DFT results

PBE+D3(BJ) predicts that neutral H at an interstitial site in ZnLi6O4 (P4_2/nmc) (pure-element reservoirs, 44-atom supercell) (remark: doubtful: it includes the strain energy of another functional's geometry) has a defect formation energy of 2.23 eV.

PBE predicts that neutral Sn on the Cd site in SnCdF6 (R-3) (pure-element reservoirs, 32-atom supercell) has a defect formation energy of -0.18 eV.